DFT results

When Mn3TeO6 (space group R-3) is calculated with r2SCAN+U, the per-axis rms displacement of Mn atoms from equilibrium at 0 K is 0.043 Å, the per-axis rms displacement of Te atoms from equilibrium at 0 K is 0.029 Å and the per-axis rms displacement of O atoms from equilibrium at 0 K is 0.057 Å.
We ran r2SCAN+rVV10 on C16H8Cl2Cu2N4O2 (space group P-1) and found that its Cu-site Vzz is 6.47 ×10²¹ V/m², its Cu-site field-gradient asymmetry parameter is 0.85, its unsigned quadrupole coupling constant (QCC) of Cu is 34.4 MHz, its highest zero-field quadrupole resonance frequency of the Cu nuclei is 19.2 MHz, its O-site Vzz is -16.7 ×10²¹ V/m² and its O-site field-gradient asymmetry parameter is 0.02.
When Bi2MnSe4 (space group C2/m) is calculated with r2SCAN+rVV10, the m*_DOS (electrons) is 0.23 m_0, the conduction band effective density of states Nc at room temperature is 2.8e+18 cm^-3, the energy distance to the next-lowest conduction band with the same spin orientation is 0.45 eV, the hole effective mass is 0.70 m_0, the m*_DOS,h is 2.8 m_0 and the effective DOS Nv (T = 300 K) is 1.1e+20 cm^-3.
We ran GGA-PBEsol on a C-on-Se substitution (CSe) in zinc-blende BeSe (space group F-43m) (1 in every 27 substituted) (remark: doubtful) and found that its total spin moment per cell is 0.271 μB and its max. atomic spin moment ms is 0.052 μB.
We ran r²SCAN on LiMgRhF6 (space group P42nm) and found that its formation energy relative to the convex hull is 0.0 meV atom⁻¹, its atomisation energy per atom is 4.37 eV atom⁻¹ and its mass density is 4.19 g/cc.
When Sc2Co2In (space group Immm) is calculated with r²SCAN, the Sc 3d orbital occupancy per atom is 1.9, the Sc 3d-band center vs. EF (occupied states) is -1.76 eV, the Co 3d orbital occupancy per atom is 7.9, the Co 3d-band center vs. EF (occupied states) is -1.77 eV, the In 5s orbital occupancy per atom is 1.3 and the In 5s-band center vs. EF (occupied states) is -6.36 eV.
When a K-on-Ba substitution (KBa) in Ruddlesden–Popper Ba3Zr2O7 (crystallographic site 4e, x/a = 0, y/b = 0, z/c = 0.19) is calculated with DD-RSH-CAM, the (0/+) thermodynamic transition level above the valence band edge is 1.52 eV, the donor ionization energy (0/+) is 4.41 eV, the acceptor ionization energy (−/0) is 1.68 eV and the (−/0) thermodynamic transition level below the conduction band edge is 4.25 eV.
We ran r2SCAN+rVV10 on the orthorhombic Fe3C (110)/rhombohedral KNdS2 (10-14) interface and found that its shortest nearest-neighbour distance across the interface is 2.27 Å and its interface dipole barrier is 1.33 eV.
When Ca2Pt4AgGa3 intermetallic (space group P-4m2) is calculated with r²SCAN, the ε2 at 0.5 eV excluding the intraband (Drude) term is 78, the ε2 at 0.75 eV excluding the intraband (Drude) term is 55, the ε2 at 1 eV excluding the intraband (Drude) term is 37, the ε2 at 1.25 eV excluding the intraband (Drude) term is 34, the ε2 at 1.5 eV excluding the intraband (Drude) term is 24 and the ε2 at 2 eV excluding the intraband (Drude) term is 15.
When BaMg2Ag2Ga2 intermetallic (space group R-3m) is calculated with r²SCAN, the average Bader volume per Ba atom is 30.6 Å³, the average Bader volume per Mg atom is 7.1 Å³, the average Bader volume per Ag atom is 28.8 Å³ and the average Bader volume per Ga atom is 30.3 Å³.
We ran r2SCAN+rVV10 on the 121Sb Mössbauer spectrum of KSb4F13 (space group I4/m) and found that its Sb isomer shift δ (vs. InSb) is -6.32 mm/s, its nuclear quadrupole coupling constant of antimony is 16.29 mm/s, its Sb-site Vzz is -37.2 ×10²¹ V/m² and its Sb-site field-gradient asymmetry parameter is 0.14.
When Ca3HgCl8 (space group R-3m) is calculated with r2SCAN+rVV10, the formation energy relative to the convex hull is 40 meV atom⁻¹, the atomisation energy per atom is 3.77 eV atom⁻¹, the mass density is 3.11 g/cc and the ΔHf (incl. SOC) is -2.274 eV atom⁻¹.
We ran r2SCAN+rVV10 on the cubic ErMg (100)/cubic PaN (100) interface and found that its work of separation is 2.22 J m-2, its shortest nearest-neighbour distance across the interface is 2.31 Å and its CPD is 0.39 eV.
We ran r²SCAN on SrRuIrSi2 (space group I-4m2) and found that its electronic density of states N(EF) with SO coupling is 0.41 per eV per atom.
When a Fe-on-B substitution (FeB) in zinc-blende BN (1 in every 27 substituted) is calculated with DD-PBE0 (remark: doubtful), the calculated largest energy gap near the Fermi level is 3.326 eV. Measurements on undoped BN (cubic, F-43m) find a band gap of 6.4 eV.
When Sc3RhZn intermetallic (space group Cmcm) is calculated with r²SCAN, the Sc 3d orbital occupancy per atom is 1.9, the Sc 3d-band center vs. EF (occupied states) is -1.65 eV, the Rh 4d orbital occupancy per atom is 8.4, the Rh 4d-band center vs. EF (occupied states) is -2.75 eV, the Zn 3d orbital occupancy per atom is 9.9 and the Zn 3d-band center vs. EF (occupied states) is -7.45 eV.
We ran r²SCAN on AuInGa intermetallic (space group F-43m) and found that its real permittivity ε′ at 633 nm is -0.12 and its optical dielectric constant (imaginary part, 633 nm) is 31.
We ran r2SCAN+rVV10 with HSE06 band edges on Fm-3m NiO(100) on F-43m InP(100) and found that its valence band offset Ev(NiO) − Ev(InP) is -1.14 eV and its conduction band offset Ec(NiO) − Ec(InP) is 2.11 eV.
When C6H16MgO8 (space group P21/c) is calculated with r2SCAN+rVV10, the H 1s orbital occupancy per atom is 0.5, the VBM-referenced center of mass of the occupied H 1s partial DOS is -4.79 eV, the C 2p orbital occupancy per atom is 2.7, the VBM-referenced center of mass of the occupied C 2p partial DOS is -3.82 eV, the O 2p orbital occupancy per atom is 4.9 and the VBM-referenced center of mass of the occupied O 2p partial DOS is -3.02 eV.
When the (101) surface plane of AgFeS2 (silver iron sulfide) (space group I-42d) (outermost layer S, subsurface Fe, from the bulk band edges) is calculated with r²SCAN, the valence band maximum below the vacuum level is 6.34 eV.
When amorphous Zr0.77Ni0.09Ta0.06P0.08 alloy is calculated with r²SCAN (remark: a learned potential made the glass), the ρ is 7.07 g/cc.
When the Cs2SbICl5(201) surface (space group P4/mmm) is calculated with r²SCAN (remark: may be polar), the specific surface energy is 0.11 J m-2.
We ran r2SCAN+U on MgSnVF6 (magnesium tin vanadium fluoride) (space group P-31c) and found that its formation energy relative to the convex hull is 86 meV atom⁻¹, its mass density is 4.03 g/cc and its ΔHf (incl. SOC) is -3.015 eV atom⁻¹.
When Sr3Ag8 intermetallic (space group Immm) is calculated with r²SCAN, the ε2 at 0.5 eV excluding the intraband (Drude) term is 65, the ε2 at 0.75 eV excluding the intraband (Drude) term is 36, the ε2 at 1 eV excluding the intraband (Drude) term is 25, the ε2 at 1.25 eV excluding the intraband (Drude) term is 27, the ε2 at 1.5 eV excluding the intraband (Drude) term is 17 and the ε2 at 2 eV excluding the intraband (Drude) term is 8.9.